Computed values

## Fr2SeF6 (P-3m1)
r2SCAN meta-GGA results
ΔEf: -2.4 eV per atom

## MgY2Ni4Sn3 (P-4m2)
OFR2 results
remark: doubtful: it includes the strain energy of another functional's geometry
ΔEf: -0.5 eV per atom